Calculated properties

2H-tungsten disulfide (P63/mmc, hexagonal), rhenium–chlorine defect pair (Re(W)–Cl(S))
functional: r²SCAN
remark: at or just beyond a band edge in HSE06
transition level above valence band (+2/+1): -0.20 eV

lithium beryllium phosphide LiBeP (P4/nmm, tetragonal), interstitial phosphorus
functional: HSE06
transition level above valence band (+1/-1): 0.72 eV
transition level below conduction band (+1/-1): 1.05 eV

4H-SiC (P63mc), As on Si's site next to Cl on C's site
functional: HSE06
transition level above valence band (0/-1): 3.11 eV
transition level below conduction band (0/-1): 0.03 eV

magnesium silver antimonide (I-4c2, tetragonal), antisite magnesium on the silver sublattice, Wyckoff position 4a (0, 0, 0.25)
functional: r²SCAN with HSE06 band edges
remark: further charges may be stable
transition level above valence band (+1/0): 0.29 eV
transition level below conduction band (+1/0): 0.00 eV